[PBEsol+DMFT] RuNiMgGa (F-43m), on the lattice of RuNiZnGa: γ = 4.240 mJ/(mol K²)
[PBEsol+DMFT] MoAl (P4/nmm): γ = 2.426 mJ/(mol K²)
[PBEsol+DMFT] Fe2Si (diiron silicide) (P-62m), at 6 GPa: γ = 36.81 mJ/(mol K²)
[PBEsol+DMFT] Nb2Co3Al3 (P4mm): γ = 19.704 mJ/(mol K²)
[PBEsol+DMFT] Co2Cu2Ni3 (P-1): γ = 135.10 mJ/(mol K²)
[PBEsol+DMFT] TiAuAl (I4mm): γ = 4.533 mJ/(mol K²)
[PBEsol+DMFT] Hf2Mn3Ga (R-3m), -0.5% biaxial strain in the (0001) plane: γ = 22.068 mJ/(mol K²)
[PBEsol+DMFT] Hf6PdSb (Pm-3): γ = 15.472 mJ/(mol K²)
[PBEsol+DMFT] Ti6MoCo5 (Immm): γ = 42.68 mJ/(mol K²)
[PBEsol+DMFT] RuNiP (F-43m): γ = 3.663 mJ/(mol K²)
[PBEsol+DMFT] Ti2CoAl (11-20) (R3m), 5.7 Å film: γ = 18.708 mJ/(mol K²)
[PBEsol+DMFT] Mo2Br7Cl (Cm): γ = 46.96 mJ/(mol K²)